Simulation summary

At the DFT-PBE level, orthorhombic Mo$_{2}$Fe (Fmmm, no. 69) shows a conventional cell volume of 173.1 Å³, a number of atoms in the cell of 12 and a volume per atom of 14.42 Å³.
At the DFT (LDA) level, orthorhombic Ga$_{3}$P$_{2}$As (Imm2, no. 44) shows a cell volume (12 atoms) of 244.8 Å³.
At the r²SCAN+rVV10 level, tetragonal BaCuSnP (P4/nmm, no. 129) shows a conventional cell volume of 201.3 Å³ and a number of formula units Z of 2.
According to PBE+D4, tetragonal cupric sulfide (P4$_{2}$/mmc, no. 131) has a conventional cell volume (Z = 2) of 71.05 Å³.
At the DFT-r2SCAN level, ScMgAl2 (P4/mmm) shows a unit-cell volume of 74.44 Å³ and a number of formula units Z of 1.
At the PET-OMat-S (machine-learned potential) level, tetragonal Li$_{2}$TaPO$_{6}$ (P4/m, no. 83) shows a unit cell volume of 96.95 Å³ and a number of atoms in the cell of 10.
According to r²SCAN+rVV10, orthorhombic V$_{4}$N (Cmmm, no. 65) has a unit cell volume (Z = 2) of 116.3 Å³ and a volume per atom of 11.63 Å³.
At the rMS-RPBEl level, triclinic Cs$_{2}$AlGaC$_{4}$O$_{12}$ (P$\bar{1}$, no. 2) shows a volume of the conventional unit cell of 285.5 Å³ and a number of atoms in the cell of 20.
At the DFT-r2SCAN level, rhombohedral tetrairon mononitride (R$\bar{3}$m, no. 166) shows a unit-cell volume (hexagonal axes) of 163.2 Å³ and a number of formula units Z of 3.
According to MACE-MPA-0 (machine-learned potential), orthorhombic potassium metaplumbate (Cmcm, no. 63) has a volume of the conventional unit cell of 473.1 Å³ and a number of formula units Z of 4.
According to DFT (LDA), rhombohedral Zn$_{8}$S$_{3}$Se$_{5}$ (R3m, no. 160) has a cell volume V (hexagonal axes) of 981.5 Å³ and a number of formula units Z of 3.
According to BEEF-vdW, hexagonal dinickel silicide (P$\bar{6}$2m, no. 189) has a unit-cell volume of 100.3 Å³ and a number of formula units Z of 3.
At the DFT-PBEsol level, tetragonal GdAg$_{2}$Si$_{2}$ (I4/mmm, no. 139) shows a conventional cell volume (10 atoms) of 180.3 Å³.
At the mBEEF level, ReB2-type ruthenium diboride shows a cell volume of 52.38 Å³, a number of atoms in the cell of 6 and a volume per atom of 8.731 Å³.
At the DFT-PBEsol level, monoclinic Sb$_{2}$Ti$_{4}$O$_{11}$ (C2/m, no. 12) shows a conventional cell volume of 407.1 Å³, a number of atoms in the cell of 34 and a volume per atom of 11.97 Å³.
At the optB86b-vdW level, Ce3Pd3Bi4 (I-43d) shows a volume of the unit cell of 992.8 Å³, a number of atoms in the cell of 40 and a volume per atom of 24.82 Å³.
At the DFT-PBE level, NiAs-type AuSn shows a unit cell volume of 95.17 Å³ and a number of formula units Z of 2.
At the DFT-r2SCAN level, monoclinic CsCuMnF$_{6}$ (C2/c, no. 15) shows a cell volume (36 atoms) of 560.2 Å³.
According to r²SCAN+rVV10, C6H6CaCl2N2O (Pc) has a volume of the conventional unit cell (Z = 2) of 467.3 Å³.
At the r²SCAN+U+rVV10 level, monoclinic MnInIBr$_{4}$ (C2/m, no. 12) shows a unit cell volume (Z = 4) of 1012 Å³ and a volume per atom of 36.13 Å³.
According to DFT-PBE, BaCaSi2 (Pmmn) has a unit-cell volume of 220.5 Å³ and a number of formula units Z of 2.
According to PW91, Zr$_{2}$CIn MAX phase (P6$_{3}$/mmc, no. 194) has a unit-cell volume of 148.6 Å³ and a number of atoms in the cell of 8.
At the DFT-PBE level, tetragonal LaYFe$_{4}$B$_{4}$ (P4/mmm, no. 123) shows a conventional cell volume of 130.1 Å³, a number of atoms in the cell of 10 and a volume per atom of 13.01 Å³.
According to DFT-PBE, zinc-blende tin monocarbide (F$\bar{4}$3m, no. 216) has a conventional cell volume (8 atoms) of 134.9 Å³.